Calculations on rock-salt ZrC (Fm3̄m) with PET-OMAD-S (machine-learned potential) yield a mean coefficient of linear thermal expansion at T = 300 K of 4.451 ppm/K, a mean Gruneisen parameter ⟨γ⟩ (300 K) of 1.234, a heat capacity at constant pressure (300 K) of 38.26 J/(mol K) and an entropy at 298.15 K of 34.48 J/(mol K). Measurements on it find a linear thermal expansion coefficient of 6.6 10⁻⁶/K (ceramic, mean up to this temperature), a heat capacity of 37.8 J/(mol K) (B1) and a standard entropy of 7.96 cal/(mol K) (single crystal, 298.15 K).
With PBEsol, we obtain for MoSi₃C₄ (P3m1) a lowest Γ-point phonon frequency excluding acoustic modes (imaginary reported as negative) of 113.1 1/cm, a mean coefficient of linear thermal expansion at T = 300 K of 2.020 ppm/K, a mean Gruneisen parameter ⟨γ⟩ (300 K) of 0.578, a heat capacity at constant pressure (300 K) of 123.92 J/(mol K) and an entropy at 298.15 K of 103.84 J/(mol K).
Calculations on tetragonal Zr₂Cu with r2SCAN, harmonic, at constant volume yield a harmonic heat capacity CV at 298 K (r2SCAN) of 72.0 J/(mol K).
With PBEsol, quasi-harmonic to first order, at constant pressure, we obtain for BaZnPF (P4/nmm) a Cp at 300 K (PBEsol) of 95.2 J/(mol K).